Compound, Functional, Gibbs free energy of grain boundary segregation [eV], Segregation energy at the most favorable site [eV], Lattice volume expansion per solute atom [Å3]
Ti-doped Cu at 900 K, r²SCAN, -0.402, -0.527, 5.157